Calculated properties

1. CoNi3Si8 (space group Pm-3m, cubic): PBEsol+DMFT at 600 K with a fixed double counting minimum of the magnetic-ion character at the VBM and at the CBM (DMFT, 0 if gapless or if the gap is set by a wide band) 0.00 %
2. Na2USiO6 (space group I41/acd, tetragonal): r²SCAN shifted to the HSE06 gap lowest photon energy with direct absorption coefficient α_dir ≥ 1 μm⁻¹ 4.45 eV, calculated onset–gap separation (E_onset − E_gap) 0.38 eV, lowest photon energy with direct absorption coefficient α_dir ≥ 10 μm⁻¹ 4.80 eV, α_direct at λ = 589 nm 0.00 per μm, photovoltaic efficiency limit of a 0.5 μm film from direct optical transitions 0.0 %
3. tantalum tetratelluride (space group P4/ncc, tetragonal), at a temperature of 600 K: r²SCAN+rVV10 percentage ratio of third-order to harmonic forces under classical thermal sampling 22, four-phonon share of heat-carrying phonon scattering in per cent 5, off-diagonal contribution to lattice thermal conductivity in percent 12
4. TiCu4Au (space group F-43m, cubic): DFT-r2SCAN nearest-neighbour spacing d(Cu–Cu) 2.40 Å, nearest-neighbour Cu–Au distance 2.82 Å, nearest-neighbour Ti–Cu distance 2.82 Å